Formula  Symmetry  Functional  Other spins edge below the valence band top [eV]  Other spins edge above the conduction band bottom [eV]
Cs2AgCeBr6  Fm-3m  r²SCAN+U  0.73  0.89
Th4UO10  R-3m  r²SCAN+U  2.25  0.81
La5Mo4O16  P1, no. 1  r²SCAN+U  0.47  0.20
Ba3Eu3NaO20Si6  Ama2, no. 40  r2SCAN  0.66  3.87
CuGaMnO4  P4_122, no. 91  r²SCAN+U  0.35  1.26
BiEuNa3Sb2Sr2  Amm2, no. 38  r²SCAN+rVV10  0.77  0.25
Br6CaPu  R-3, no. 148  r²SCAN+U  0.25  1.24
K3O4Pt2  Cmcm, no. 63  r2SCAN  0.11  2.65
Ba2NpRhS6  C2/m, no. 12  r2SCAN  0.23  0.75
CeNa2SbTe4  P2/m, no. 10  r²SCAN+rVV10  0.60  0.03
C10H22Cl2CuN2O8S2  P-1  r²SCAN+rVV10  1.38  2.83
Eu3MgO9Ta2  P-3m1, no. 164  r2SCAN  3.56  0.18
BrO4Yb3  Cmcm, no. 63  r2SCAN  0.50  3.74
As2EuNaO7  C2, no. 5  r2SCAN  0.66  3.27
Ca3Cu2NiO16P4  P2_1, no. 4  r²SCAN+U  0.03  0.18
C18H20MnN4O8  P-1  r²SCAN+rVV10  2.23  0.01